First-principles data

compound & space group & case & experimental value & functional & remark & result \\
\hline
GaAl2PAs2 & Immm & - & - & DFT-HSE06 & - & frequency of the lowest Γ-point optical mode (negative values denote imaginary frequencies) 67.72 cm-1 \\
monoclinic hafnium(IV) oxide & P21/c & lutetium–tantalum complex (LuHf–TaHf) & - & DFT-HSE06 & - & Eb (Fermi level at the host's own trapped hole's level, positive if bound) -0.03 eV; Eb (EF = Ev + Eg/2, positive if bound) 0.30 eV; Eb (n-type limit, EF = Ec, positive if bound) -0.14 eV; Eb (neutral pair from neutral constituents, positive if bound) 4.37 eV \\
Sr2FeF6 & P21/c & - & - & r²SCAN+U & - & specific heat capacity at constant volume cV (T = 298 K) 0.580 J/(g K) \\
Na2TlPuBr6 & R3 & - & - & DFT-HSE06 & - & calculated smallest valence-to-conduction band separation at the same k-point 3.32 eV \\
Laves phase RbBi2 & - & - & a = 9.601 Å (C15 Cu2Mg type) & DFT-r2SCAN & - & theoretical density 7.453 g cm⁻³; nearest-neighbor distance averaged over all atoms 3.606 Å; lattice parameter along the a axis 9.645 Å; mean distance between the rubidium site and the 16 closest atoms 4.043 Å \\
Sc3RhO & Cmcm & - & - & DFT-r2SCAN & - & elastic shear modulus 44.4 GPa; Young's modulus E 119 GPa; negative ratio of transverse to axial strain 0.34; theoretical density 5.24 g cm⁻³; B 125 GPa; AU 0.83 \\
Cs3Pm2TmTe6 & C2/m & - & - & r²SCAN+rVV10 & - & cell volume per atom 40 Å3/atom \\
SrPdBr6 & R-3m & - & - & DFT-HSE06 & doubtful: it relaxed to a cell whose proportions differ from the given one's by over 8% & cell volume per atom 38 Å3/atom \\